Simulation summary

Formula	Space group	System	Functional	Remark	Refractive index	Birefringence	observed
B1 RbI	-	-	DFT (PBE)	of the electrons alone, at long wavelengths	1.65	0.000	refractive index = 1.62 (wavelength region 1-8 um, derived from dielectric constant)
chalcopyrite ZnSnAs2	I-42d, tetragonal	geometry from r2SCAN plus rVV10 nonlocal correlation	r2SCAN+rVV10 with independent particles and G0W0's gap	at long wavelengths	3.57	0.0290	-